First-principles data

Compound  Symmetry  System  Theory  Remark  Result
Co(BF4)2  C2/c  -  r2SCAN+U+rVV10  -  specific heat at constant volume at 298 K 0.806 kJ/(kg K)
tetragonal Pb$_{2}$TiO$_{4}$ (lead titanium oxide)  P4$_{2}$/mbc  -  r2SCAN+U  -  calculated E$_{g}$^dir 2.31 eV
CuAu-I Ga$_{0.5}$Al$_{0.5}$As  -  mobile electrons  HSE06 with spin–orbit coupling  -  peak τ-scaled power factor σS²/τ at 300 K under the constraint abs(S) ≥ 100 μV K⁻¹ 5.2 ×10¹⁰ W/(m K² s); peak τ-scaled power factor σS²/τ at 600 K under the constraint abs(S) ≥ 100 μV K⁻¹ 40 ×10¹⁰ W/(m K² s)
triclinic CuMn$_{2}$CrO$_{6}$ (copper manganese chromium oxide)  P1  600 K  r2SCAN+U  -  phonon frequency below which 50% of the heat is carried for a grain size of 100 nm 102 cm⁻¹; phonon frequency below which 90% of the heat is carried for a grain size of 100 nm 254 cm⁻¹
KSbS2  C2/c  at 300 K  r2SCAN+rVV10  -  heat-carrier mean free path (median) 15 nm; median heat-carrier speed 1.8 km s⁻¹; median lifetime of heat-carrying phonons 8.4 ps
amorphous Ge26Se50Te24  -  -  r2SCAN+rVV10  a learned potential made the glass; this method failed its lab check; its conductivities tend to be low  κ$_{AF}$ at 300 K 0.133 W m-1 K-1; thermal diffusivity at 300 K 0.108 mm²/s
triclinic In$_{4}$Sn$_{3}$O$_{12}$ (indium tin oxide)  P$\bar{1}$  119Sn Mössbauer effect  r2SCAN meta-GGA  -  ⟨δ⟩ relative to CaSnO$_{3}$ or SnO$_{2}$ 0.16 mm/s
orthorhombic intermetallic La$_{3}$Rh$_{4}$Sn$_{4}$  Immm  119Sn Mössbauer effect  r2SCAN meta-GGA  -  Sn isomer shift relative to CaSnO$_{3}$ or SnO$_{2}$ 1.73 mm/s; quadrupole splitting (QS) at the Sn site -0.81 mm/s; EFG tensor eigenvalue V$_{zz}$ for Sn 9.59 ×10²¹ V/m²; EFG asymmetry (Sn) 0.37
rhombohedral MgMnO$_{2}$ (magnesium manganese oxide)  R$\bar{3}$m  600 K  r2SCAN+U  -  frequency below which phonons contribute 50% of κ$_{L}$ 120 cm⁻¹; frequency below which phonons contribute 90% of κ$_{L}$ 346 cm⁻¹
AgIrS2  P21/m  -  r2SCAN meta-GGA  -  frequency of the highest phonon mode 427 cm⁻¹; mean vibrational frequency 229 cm⁻¹; Debye temperature Θ$_{D}$ based on the mean phonon frequency ⟨ω⟩ 439 K; largest frequency gap in the phonon band structure 86 cm⁻¹; zero-point energy (ZPE) 42.6 meV/atom; specific heat at constant volume at 298 K 0.242 kJ/(kg K)
tetragonal intermetallic Zr$_{8}$Mn  I4/mmm  -  r2SCAN meta-GGA  metallic, and in good metals electrons carry most of the heat  Pugh's ductility index (B/G) 2.84; longitudinal elastic wave velocity (v$_{l}$) 4.45 km s⁻¹; transverse elastic wave velocity v$_{t}$ 2.18 km s⁻¹; Debye velocity 2.45 km s⁻¹; Debye temperature T$_{D}$ 258 K; minimum lattice thermal conductivity 0.61 W m-1 K-1
Sr3ScHf2O9  P-3m1  -  r2SCAN meta-GGA  -  mean Bader atomic volume of strontium 17.4 Å^3; mean Bader atomic volume of scandium 7.9 Å^3; mean Bader atomic volume of hafnium 9.5 Å^3; mean Bader atomic volume of oxygen 14.5 Å^3
monoclinic Ge1 Ir1 Se1  P2$_{1}$  point defect Sb$_\text{Se}$, 2a site (0.15, 0.75, 0.62), most favorable growth conditions for the defect  r2SCAN with HSE06 band edges  -  midgap formation energy 0.76 eV
triclinic As2 Ni3 O8  P$\bar{1}$  -  r2SCAN+U  -  vibrational Helmholtz free energy at 50 K 73 meV/atom; vibrational Helmholtz free energy at 100 K 72 meV/atom; vibrational Helmholtz free energy at 200 K 64 meV/atom; vibrational Helmholtz free energy at 298 K 49 meV/atom; vibrational Helmholtz free energy at 600 K -33 meV/atom; vibrational Helmholtz free energy at 1000 K -195 meV/atom
hexagonal Al1 As1 C2 W4  P$\bar{6}$m2  -  MACE-MPA-0 (machine-learned potential)  doubtful: the cell is unstable against strain in DFT  C$_{44}$ 100.1 GPa; Hill-averaged Poisson ratio 0.306; longitudinal acoustic velocity (polycrystalline average) 4.857 km s⁻¹; transverse wave speed c$_{T}$ in a polycrystalline solid 2.566 km s⁻¹; Debye characteristic temperature from elastic data 362.0 K
triclinic CH$_{3}$N$_{3}$O$_{2}$Se  P$\bar{1}$  -  DSH  -  calculated direct gap E$_{g}$,dir 7.274 eV